Computed values

Mg8ZnIn5 [I-4] was studied in r2SCAN, where its permittivity at 633 nm (ε1) equals -31 and its permittivity at 633 nm (ε2) equals 19. In7GaP8 [F-43m] was studied in r2SCAN and r2SCAN+rVV10, where its highest polar longitudinal frequency equals 350 cm-1. PtAg2Au4 [C2/m] was studied in r2SCAN, where its resistivity times mean free path along worst axis equals 21.0 ×10⁻¹⁶ Ω m². Ag on Zn's site in Zn2SiO4 [R-3] was studied in the study of a defect (r2SCAN, against HSE06's band edges), where its defect's formation energy in mid-gap, under the growth that favours it equals 1.97 eV.